Simulation summary

When Sc3Zr3MnSb2 (P-62m) is calculated with r²SCAN, the unit-cell volume is 202.9 Å³ and the number of atoms in the cell is 9.
We ran r²SCAN on Cr3O4 (I4_1/amd) and found that its unit-cell volume (Z = 4) is 287.6 Å³.
We ran r²SCAN on KHfCl3 (P6_3/mmc) and found that its unit-cell volume (Z = 2) is 257.6 Å³.
When PdCu2In2 (R-3m) is calculated with optB88-vdW, the unit-cell volume (hexagonal axes, 15 atoms) is 257.7 Å³.
We ran LDA on ordered Ge0.5Sn0.5O (P4mm) and found that its unit-cell volume (4 atoms) is 58.64 Å³.
When calcite-type GaBO3 (R-3c) is calculated with GGA-PBEsol, the unit-cell volume (hexagonal axes) is 258.6 Å³ and the number of atoms in the cell is 30.
When TlSbTe2 (R3m) is calculated with LDA, the unit-cell volume (hexagonal axes) is 388.7 Å³ and the number of formula units Z is 3.
When Y3GaN (Pm-3m) is calculated with HISS, the unit-cell volume is 105.5 Å³, the number of formula units Z is 1 and the volume per atom is 21.10 Å³.